DFT results

Q: What does r2SCANh give for wolframite-type ScNbO4 (P2/c)?
A: The total magnetic moment per formula unit is 0.00 μB.

Task: estimate the DFT (r2SCAN) result for ZnMo2O7 (P21).
Answer: total magnetic moment per formula unit 0.00 μB

Q: What does PBE+U give for Gd2AuGa7 (P4mm)?
A: The total magnetic moment per formula unit is 0.00 μB.

Q: What does DFT (r2SCAN) give for Gd3AlS6 (Cmc21) (remark: the magnetic order is undecided)?
A: The total magnetic moment per formula unit is 0.00 μB.

Q: What does r2SCAN+U+rVV10 give for Cs2MoOCl5 (Cmcm)?
A: The total magnetic moment per formula unit is 0.00 μB.

Task: estimate the r2SCAN+rVV10 result for Tl4GeTe4 (P-421c).
Answer: total magnetic moment per formula unit 0.00 μB

Task: estimate the r2SCAN+U result for Sr2Ca2CuCo3O12 (Pm).
Answer: total magnetic moment per formula unit 7.66 μB

Task: estimate the WC result for Ti2NbVO8 (C222) (remark: another spin order may be lower).
Answer: total magnetic moment per formula unit 1.93 μB

Q: What does DFT (r2SCAN) give for Fe2P-type Mn2P (remark: the magnetic order is undecided)?
A: The total magnetic moment per formula unit is 4.12 μB.

Q: What does DFT-PBE give for La2Ir5B4 (Fmmm)?
A: The total magnetic moment per formula unit is 0.00 μB.

Q: What does DFT-PBE give for Cr3CoSb4 (P63/mmc)?
A: The total magnetic moment per formula unit is 0.4 μB.

Task: estimate the DFT (r2SCAN) result for CuZrO3 (P21).
Answer: total magnetic moment per formula unit 0.00 μB